Task: estimate the DFT-r2SCAN result for hexagonal Nb$_{4}$TiS$_{8}$ [P6$_{3}$/mmc].
Answer: cell volume V (Z = 2) 476.1 Å³

Q: What does DFT-r2SCAN give for CaAlO(BO3) [Ccc2]?
A: The cell volume V (56 atoms) is 723.5 Å³.

Task: estimate the DFT (LDA) result for Ag [Im-3m].
Answer: cell volume V (2 atoms) 32.52 Å³

Q: What does DFT-PBEsol give for Zr5TaRu8Ga2 [P2/m]?
A: The cell volume V (Z = 1) is 253.3 Å³.